{"compound": "Fe1 Tl3", "space_group": "P42/mnm", "method": "PBEsol+SOC", "N(E) within ~0.4 eV of E_F [states/eV per atom]": 0.612, "maximum site-projected spin moment [Bohr magnetons]": 2.515, "highest atom-resolved orbital moment m_L in absolute value [Bohr magnetons]": 0.125}
{"compound": "MnRh", "space_group": "Pm-3m", "method": "LAK", "remark": "not the ground state", "N(E) within ~0.4 eV of E_F [states/eV per atom]": 0.886, "maximum site-projected spin moment [Bohr magnetons]": 3.971, "experiment": "MnRh (tetragonal CuAu (L1_0) type, P4/mmm): ordered moment = 2.3 μB (for Mn, 77 K, neutron diffraction)"}
{"compound": "Cr1 Fe1 Rh14", "space_group": "P4/mmm", "system": "Cu-on-Rh substitution (site 2 of 5), 1 in 28", "method": "r²SCAN", "N(E) within ~0.4 eV of E_F [states/eV per atom]": 1.116, "spin polarization ratio near the Fermi energy [%]": 12.30, "net μ_spin per cell [Bohr magnetons]": 7.88, "maximum site-projected spin moment [Bohr magnetons]": 3.390}
{"compound": "Au2 Ga2 Sc1 Y1", "space_group": "C2/m", "method": "r²SCAN", "N(E) within ~0.4 eV of E_F [states/eV per atom]": 0.402}
{"compound": "Ga1 Mn2 Zn1", "space_group": "P4/mmm", "method": "BEEF-vdW", "N(E) within ~0.4 eV of E_F [states/eV per atom]": 0.602, "spin polarization ratio near the Fermi energy [%]": -38.70, "maximum site-projected spin moment [Bohr magnetons]": 2.830}
{"compound": "Mg1 Pt2 Sc3", "space_group": "Pmc21", "method": "r²SCAN", "N(E) within ~0.4 eV of E_F [states/eV per atom]": 0.793}
{"compound": "C3 Cr1 Ti1 W1", "space_group": "P3m1", "method": "GGA-PBEsol", "N(E) within ~0.4 eV of E_F [states/eV per atom]": 0.552, "spin polarization ratio near the Fermi energy [%]": 10.04, "maximum site-projected spin moment [Bohr magnetons]": 0.282}
{"compound": "P1 Pt3 Sr1", "space_group": "Pm", "system": "neutral P vacancy, 30-atom cell", "method": "r²SCAN+rVV10", "N(E) within ~0.4 eV of E_F [states/eV per atom]": 0.349}